Simulation summary

At the MACE-MPA-0 (machine-learned potential) level, Mg3ZnSn2O8 (Pm) shows a unit cell volume of 162.6 Å³ and a number of formula units Z of 1.

According to r2SCAN, Os3Rh (P-6m2) has a unit cell volume of 55.84 Å³, a number of formula units Z of 1 and a volume per atom of 13.96 Å³.

According to r2SCAN, Rh3PdGa2 (P-3m1) has a unit cell volume of 83.47 Å³ and a number of formula units Z of 1.

According to PBEsol, orthorhombic Ni3Sn2 has a unit cell volume (Z = 4) of 293.2 Å³ and a volume per atom of 14.66 Å³.

At the SevenNet-0 (machine-learned potential) level, Cd5HgSe4Te2 (P3m1) shows a unit cell volume (Z = 1) of 385.9 Å³.

According to PBE, SrMnIn2 (P4/nmm) has a unit cell volume (8 atoms) of 238.2 Å³.

According to PBEsol, TiPdSi (F-43m) has a unit cell volume (12 atoms) of 196.2 Å³ and a volume per atom of 16.35 Å³.

At the r2SCAN level, Y2Ni5B4 (C2/m) shows a unit cell volume of 259.2 Å³ and a number of formula units Z of 2.

According to PET-OMat-S+D3(BJ) (machine-learned potential), In2Ga2AsPSb2 (Pm) has a unit cell volume of 223.6 Å³ and a number of formula units Z of 1.

At the PBE level, HfSi2 (hafnium disilicide) (Fddd) shows a unit cell volume (24 atoms) of 391.0 Å³.

At the rVV10 level, VCrCl4I2 (C2/m) (remark: not the ground state) shows a unit cell volume of 448.0 Å³ and a number of atoms in the cell of 16.

According to MACE-MPA-0 (machine-learned potential), Mg3LiAu2 (P-3m1) has a unit cell volume (Z = 1) of 108.0 Å³.

According to GFN1-xTB (tight binding), GaP (P-6m2) has a unit cell volume of 38.95 Å³, a number of formula units Z of 1 and a volume per atom of 19.48 Å³.

According to r2SCAN, InGa3Al3Sb7 (R3m) has a unit cell volume (hexagonal axes) of 1259 Å³, a number of formula units Z of 3 and a volume per atom of 29.99 Å³.

At the TPSSh level, TiCoBi (F-43m) shows a unit cell volume of 211.6 Å³ and a number of formula units Z of 4.

According to HSE06, In2TeO6 (indium tellurate) (P321) has a unit cell volume of 332.6 Å³, a number of atoms in the cell of 27 and a volume per atom of 12.32 Å³.

At the r2SCAN level, Li7Si2O6(AsO4) (Pmn21) shows a unit cell volume of 398.4 Å³ and a number of atoms in the cell of 40.

According to PBEsol, Y6CoBiSb (P-6) has a unit cell volume of 235.4 Å³ and a number of atoms in the cell of 9.

According to PBE, AlMo3 (P4/mmm) has a unit cell volume of 62.29 Å³ and a number of formula units Z of 1.

At the r2SCAN+rVV10 level, Pb3ZnSe2Te2 (Amm2) shows a unit cell volume of 489.1 Å³ and a number of atoms in the cell of 16.

At the r2SCAN+rVV10 level, TlRuBr6 (C2/m) shows a unit cell volume (16 atoms) of 461.8 Å³.

At the MACE-MPA-0 (machine-learned potential) level, YSc6AlN8 (Pmm2) shows a unit cell volume of 185.6 Å³ and a number of atoms in the cell of 16.

According to MS-PBEl, NiCuZnAl (P4mm) has a unit cell volume (4 atoms) of 49.02 Å³.

At the r2SCAN level, Y4N3 (C2/m) shows a unit cell volume of 240.5 Å³ and a number of formula units Z of 2.